Calculated properties

We ran r2SCAN meta-GGA on tetragonal Ti6CN2 (space group P42/mnm) and found that its S_vib at 50 K is 3.6 J/(mol K), its S_vib at 100 K is 26.1 J/(mol K), its S_vib at 200 K is 93.6 J/(mol K), its S_vib at 298 K is 155.7 J/(mol K), its S_vib at 600 K is 290.7 J/(mol K) and its S_vib at 1000 K is 399.6 J/(mol K).